Calculated properties

VASP (PBE) run on Ga2AsP with a thickness of 1.4 µm and a doping concentration of 1 × 10¹⁵ cm⁻³ finished: electrical breakdown voltage = 47.7 V, log₁₀ J_tun at breakdown = -9.78 A/cm², electron ionization threshold energy = 2.55 eV
VASP (mBJ) run on 25 µm of 2H-AlGa3N4, doped to 2e15 cm⁻³ finished: electrical breakdown voltage = 7420 V, maximum electric field at breakdown = 3.47 MV/cm, log₁₀ J_tun at breakdown = -12.2 A/cm², field at which an electron creates 10⁴ electron–hole pairs per centimetre travelled = 5.10 MV/cm